First-principles data

Task: estimate the GGA-PBEsol result for TiAg2 (space group P4/nmm).
Answer: ρλ figure of merit for c-axis transport 10.04 10⁻¹⁶ Ω m²

Q: What does GGA-PBEsol give for CdZn2Ga (space group P4/mmm) (on the lattice of AuZn2Ga)?
A: The ρλ figure of merit for c-axis transport is 16.46 10⁻¹⁶ Ω m².

Q: What does r²SCAN give for HfNb₂Mo₃ (space group P4/mmm, #123)?
A: The ρλ figure of merit for c-axis transport is 8.974 10⁻¹⁶ Ω m².

Task: estimate the r²SCAN result for rutile-type iridium oxide (-1.5% [001] uniaxial strain).
Answer: ρλ figure of merit for c-axis transport 16.77 10⁻¹⁶ Ω m², strain-induced change in total energy 3.848 meV/atom and uniaxial stress (tension positive) -7.676 GPa

Q: What does GGA-PBEsol give for AgZr2Sn (space group I4/mmm) (remark: doubtful)?
A: The ρλ figure of merit for c-axis transport is 23.42 10⁻¹⁶ Ω m².

Q: What does r²SCAN give for TiSiSb (space group P4/nmm, #129)?
A: The ρλ figure of merit for c-axis transport is 37.16 10⁻¹⁶ Ω m².

Task: estimate the GGA-PBEsol result for WRuAl₂ (space group P4/mmm, #123).
Answer: ρλ figure of merit for c-axis transport 15.08 10⁻¹⁶ Ω m²

Q: What does r²SCAN give for Ta3TiN2 (space group P3m1)?
A: The ρλ figure of merit for c-axis transport is 8.406 10⁻¹⁶ Ω m².